Calculated properties

formula & symmetry & functional & result \\
\hline
Cs2MoO3(SeO3) & Pnma & r²SCAN+U & conventional cell volume 814.4 Å³; number of atoms in the cell 40 \\
LaMn$_{2}$Ge$_{2}$ & I4/mmm & DFT (r2SCAN) & conventional cell volume (Z = 2) 197.9 Å³ \\
Zr3ZnIn2 & P4/mmm & r²SCAN+SOC & conventional cell volume (6 atoms) 124.3 Å³; volume per atom 20.71 Å³ \\
B1 MgO & - & SevenNet-l3i5 (machine-learned potential) & conventional cell volume 77.02 Å³; number of atoms in the cell 8 \\
TiRu4 & I4/m & DFT (r2SCAN) & conventional cell volume 140.1 Å³; number of atoms in the cell 10 \\
La3PtAg & C2/m & DFT (r2SCAN) & conventional cell volume 595.8 Å³; number of atoms in the cell 20 \\
Ba$_{2}$BiAlTe$_{5}$ & Pnma & DFT (r2SCAN) & conventional cell volume (Z = 4) 1355 Å³; volume per atom 37.63 Å³ \\
δ-WC & - & SOGGA & conventional cell volume 20.50 Å³; number of formula units Z 1 \\
ZrVAs & I4/mmm & DFT (r2SCAN) & conventional cell volume (12 atoms) 201.8 Å³ \\
AlTeF & P$\bar{1}$ & optPBE-vdW & conventional cell volume 143.0 Å³; number of atoms in the cell 6 \\
B-Nb$_{2}$O$_{5}$ & C2/c & DFT (PBEsol) & conventional cell volume 335.2 Å³; number of atoms in the cell 28 \\
EuF$_{2}$ & Fm$\bar{3}$m & DFT-LDA & conventional cell volume 181.3 Å³; number of atoms in the cell 12 \\
La$_{4}$TeSe$_{3}$At$_{4}$ & Cm & SCAN+rVV10 & conventional cell volume 958.0 Å³; number of formula units Z 2; volume per atom 39.92 Å³ \\
brownmillerite-type Sr$_{2}$Co$_{2}$O$_{5}$ & Ima2 & r²SCAN+D4 & conventional cell volume 475.2 Å³; number of formula units Z 4 \\
ordered CdGeP$_{1.5}$As$_{0.5}$ & C2 & DFT (PBEsol) & conventional cell volume (16 atoms) 364.5 Å³; volume per atom 22.78 Å³ \\
Hf3ZrN4 & Imm2 & PET-OMat-S (machine-learned potential) & conventional cell volume 189.3 Å³; number of formula units Z 2; volume per atom 11.83 Å³ \\